We ran MACE-MPA-0 (machine-learned potential) on Au₂Ca₄Se (P2₁/m) and found that its unit-cell volume (14 atoms) is 424.8 Å³ and its volume per atom is 30.34 Å³.

When half-Heusler GeInLi is calculated with r2SCAN, the cell volume is 252.4 Å³ and the number of atoms in the cell is 12.

When CO₃Rb (C2/c) is calculated with r2SCAN, the unit cell volume (40 atoms) is 617.6 Å³.

We ran PBEsol on As (Pm-3m) and found that its unit-cell volume (1 atom) is 19.50 Å³.